Calculated properties

1. TaNb2W2 [Cmcm]: r2SCAN meta-GGA Bader volume averaged over Ta sites 15.8 Å3, Bader volume averaged over Nb sites 15.2 Å3, Bader volume averaged over W sites 19.5 Å3
2. Y6Cu5Au [Cmmm]: r2SCAN meta-GGA electron occupation of the 4d subshell per yttrium atom 2.2, DOS-weighted average of E − E_F over occupied Y 4d states -2.03 eV, electron occupation of the 3d subshell per copper atom 9.7, DOS-weighted average of E − E_F over occupied Cu 3d states -3.11 eV, electron occupation of the 5d subshell per gold atom 9.5, DOS-weighted average of E − E_F over occupied Au 5d states -5.31 eV
3. SrPtAuIn [R3m]: r2SCAN meta-GGA theoretical energy gap including spin-orbit interaction 0.00 eV
4. CuGa5Se8 [P-42m]: r2SCAN meta-GGA electron band mass 0.16 mₑ